{"formula": "Dy2O2(CN2)", "sg": "P-3m1", "case": "at 300 K", "xc": "DFT-r2SCAN", "frequency below which heat is carried in 100 nm grains (50%) [cm-1]": 92, "frequency below which heat is carried in 100 nm grains (90%) [cm-1]": 183}
{"formula": "AlCuNi3Y", "sg": "P2/m, no. 10", "xc": "DFT-r2SCAN", "field gradient Vzz (Al) [×10²¹ V/m²]": 3.00, "field gradient's asymmetry (Al)": 0.25, "quadrupole coupling size (Al) [MHz]": 10.6, "highest NQR line (Al) [MHz]": 3.15}